First-principles data

- AgS<sub>4</sub>Y<sub>5</sub> (space group C2/m, No. 12): DFT (r2SCAN) bulk elastic modulus 86 GPa
- CoCuHfTi (space group F-43m, No. 216): DFT (r2SCAN) 3d-projected electron count per Cu site in the occupied bands 9.6, E<sub>F</sub>-referenced center of mass of the occupied Cu 3d partial DOS -3.63 eV
- ordered Zr<sub>0.5</sub>Ti<sub>0.5</sub>NiPd (space group Cmmm, No. 65), (1+1) SL: DFT (r2SCAN) density ρ 8.701 g/cm^3, mean distance to the closest neighbouring atom 2.656 Å, cell parameter a 4.655 Å, unit cell dimension b 8.438 Å, cell parameter along the c axis 4.560 Å, average distance d<sub>avg</sub> from Ni to the 10 nearest atoms 2.725 Å
- Cl<sub>6</sub>Cs<sub>2</sub>KRu (space group Fm-3m, No. 225): r2SCAN+rVV10 net magnetic moment μ 0.10 μB per atom
- In<sub>4</sub>N<sub>5</sub>Pd<sub>3</sub>Sr<sub>8</sub> (space group Immm, No. 71): DFT (r2SCAN) 4d-projected electron count per Pd site in the occupied bands 9.0, E<sub>F</sub>-referenced center of mass of the occupied Pd 4d partial DOS -2.84 eV, 5s-projected electron count per In site in the occupied bands 1.4, E<sub>F</sub>-referenced center of mass of the occupied In 5s partial DOS -4.78 eV, 5p-projected electron count per In site in the occupied bands 2.1, E<sub>F</sub>-referenced center of mass of the occupied In 5p partial DOS -2.32 eV
- Li<sub>2</sub>O (space group P4<sub>2</sub>/mnm, No. 136), calculated at 300 K: DFT (r2SCAN) phononic part of the thermal conductivity for heat flow along the crystallographic a axis 16 W/(m K), b-direction phonon thermal conductivity k<sub>ph</sub> 16 W/(m K), κ<sub>L</sub> along c 29 W/(m K)
- Sc<sub>2</sub>SnTe<sub>5</sub> (space group Cm, No. 8): r2SCAN+rVV10 net magnetic moment μ 0.00 μB per atom
- ordered CaIn<sub>0.8</sub>Al<sub>0.2</sub> (space group P4/mmm, No. 123): DFT (r2SCAN) (remark: metallic, and in good metals electrons carry most of the heat) bulk-to-shear modulus ratio 1.63, v<sub>l</sub> 4.11 km/s, transverse elastic wave velocity v<sub>t</sub> 2.39 km/s, average sound velocity 2.65 km/s, Debye temperature T<sub>D</sub> 261 K, κ<sub>ph</sub>,min 0.54 W/(m K)